Simulation summary

Holes in As2Se2S (space group C2/m) was studied in r2SCAN + spin-orbit coupling (remark: The undoped crystal's own electrons and holes change the coefficient by 10 μV/K or more up to 10¹⁸ per cm³ at 600 K and up to 10¹⁹ at 900 K, and the second set's often at heavier doping and lower temperature too. Those values, of which some even have their sign reversed, hang on the gap, and on giving electrons and holes the same relaxation time. r2SCAN usually makes a gap too narrow. HSE06 gives these bands a gap of 1.08 eV), where its thermopower S with 1e+18 carriers/cm³ at 600 K equals 644 uV/K, its thermopower S with 1e+19 carriers/cm³ at 600 K equals 456 uV/K, its thermopower S with 1e+20 carriers/cm³ at 600 K equals 265 uV/K and its thermopower S with 1e+21 carriers/cm³ at 600 K equals 96 uV/K.